Calculated properties

formula & space group & theory & result \\
\hline
ruthenium diboride (RuB2) & Pmmn & LDA & cell volume (Z = 2) 52.55 Å³; volume per atom 8.758 Å³ \\
NbWGe4 & C2/m & PBEsol & cell volume (Z = 2) 184.8 Å³ \\
C4H16Mn2N2O14P2 & P2_1/c & r²SCAN+U+rVV10 & cell volume (80 atoms) 708.0 Å³ \\
zirconia (ZrO2) & P4_2/nmc & PBEsol & cell volume 66.36 Å³; number of formula units Z 2; volume per atom 11.06 Å³ \\